Formula & Symmetry & Theory & Remark & Result \\
\hline
Mg$_{3}$ZnF$_{8}$ & Immm, #71 & SevenNet-l3i5 (machine-learned potential) & - & conventional cell volume 553.9 Å³; number of formula units Z 4 \\
CsGe & I4$_{1}$/acd, #142 & r2SCAN & - & conventional cell volume 2498 Å³; number of formula units Z 32; volume per atom 39.03 Å³ \\
Ti$_{2}$HfCN$_{2}$ & P3m1, #156 & vdW-DF2 & - & conventional cell volume 67.53 Å³; number of atoms in the cell 6 \\
SnPtTe$_{4}$ & P2/m, #10 & PET-OMAD-S (machine-learned potential) & - & conventional cell volume 163.9 Å³; number of formula units Z 1 \\
La$_{3}$FeAl$_{2}$O$_{9}$ & P4/mmm, #123 & PBEsol & - & conventional cell volume 162.1 Å³; number of formula units Z 1; volume per atom 10.80 Å³ \\
Ga$_{3}$GeO$_{6}$ & Cm, #8 & r2SCAN & - & conventional cell volume (Z = 2) 218.6 Å³; volume per atom 10.93 Å³ \\
TiSi$_{2}$O$_{6}$ & C222, #21 & RPBE & - & conventional cell volume (Z = 2) 291.2 Å³ \\
In$_{4}$Ga$_{3}$BN$_{8}$ & Pm, #6 & PBE & - & conventional cell volume 208.4 Å³; number of atoms in the cell 16; volume per atom 13.02 Å³ \\
LaNi$_{4}$Si & Cmmm, #65 & r2SCAN+rVV10 & - & conventional cell volume (12 atoms) 167.8 Å³ \\
In3GaP2Sb2 & Pmm2 & rSCAN & - & conventional cell volume 228.8 Å³; number of formula units Z 1; volume per atom 28.60 Å³ \\
ZrIr$_{2}$ & Cmmm, #65 & LDA & - & conventional cell volume 188.8 Å³; number of formula units Z 4 \\
Pd3O8 & R-3 & PBEsol & - & conventional cell volume (hexagonal axes, 33 atoms) 360.2 Å³; volume per atom 10.92 Å³ \\
NbAu$_{5}$ & Cmmm, #65 & PBEsol & - & conventional cell volume (Z = 2) 205.7 Å³ \\
SnTiO$_{4}$ & P6$_{3}$, #173 & rigid-ion Morse (force field) & doubtful & conventional cell volume (Z = 2) 312.3 Å³ \\
Ta$_{3}$MoC$_{4}$ & Pm$\bar{3}$m, #221 & PBEsol & - & conventional cell volume (Z = 1) 85.94 Å³; volume per atom 10.74 Å³ \\
KWF$_{7}$ & Fmm2, #42 & r2SCAN & - & conventional cell volume (36 atoms) 715.3 Å³ \\
Ga$_{2}$AlBAs$_{4}$ & R3m, #160 & GFN1-xTB (tight binding) & - & conventional cell volume (hexagonal axes) 495.7 Å³; number of atoms in the cell 24 \\
HgGeSb$_{2}$ & I$\bar{4}$2d, #122 & r2SCAN+rVV10 & - & conventional cell volume (Z = 4) 496.0 Å³ \\
Sc$_{3}$SbTe$_{6}$ & R3m, #160 & vdW-DF-cx & - & conventional cell volume (hexagonal axes) 910.2 Å³; number of atoms in the cell 30; volume per atom 30.34 Å³ \\
Hf$_{3}$Zr$_{2}$O$_{10}$ & I4/mmm, #139 & PBEsol & - & conventional cell volume 319.8 Å³; number of formula units Z 2 \\
PtPd$_{2}$NiSi$_{4}$ & Pm, #6 & r2SCAN+rVV10 & - & conventional cell volume (8 atoms) 112.8 Å³ \\
LaPtGe & I4$_{1}$md, #109 & PET-OMat-S (machine-learned potential) & - & conventional cell volume 281.2 Å³; number of atoms in the cell 12 \\
Sc$_{2}$HfZr$_{6}$ & C2/m, #12 & r2SCAN & - & conventional cell volume 423.2 Å³; number of formula units Z 2 \\
BiTaF$_{8}$ & P2$_{1}$/m, #11 & r2SCAN+rVV10 & - & conventional cell volume 291.4 Å³; number of atoms in the cell 20 \\
SnPbGe$_{2}$Si$_{8}$ & P1, #1 & PET-OMat-S (machine-learned potential) & - & conventional cell volume 281.0 Å³; number of atoms in the cell 12 \\
BaIr$_{2}$O$_{6}$ & R3, #146 & r2SCAN & - & conventional cell volume (hexagonal axes, Z = 9) 1253 Å³ \\
Ir8Fe & I4/mmm & PET-OMat-S (machine-learned potential) & - & conventional cell volume (Z = 2) 254.3 Å³; volume per atom 14.13 Å³ \\
BeCd$_{6}$Te$_{7}$ & R3, #146 & r2SCAN & - & conventional cell volume (hexagonal axes) 1389 Å³; number of atoms in the cell 42 \\
scheelite-type scandium vanadate & - & mBEEF & - & conventional cell volume (Z = 4) 255.3 Å³; volume per atom 10.64 Å³ \\
ZrHf$_{2}$CuN & P4/mmm, #123 & mBEEF & - & conventional cell volume (Z = 1) 81.68 Å³ \\
NbAs & I41md & optB86b-vdW & - & conventional cell volume (8 atoms) 141.3 Å³ \\
stannite copper cadmium tin sulfide & - & r2SCAN+D3(BJ) & - & conventional cell volume 333.5 Å³; number of formula units Z 2; volume per atom 20.84 Å³ \\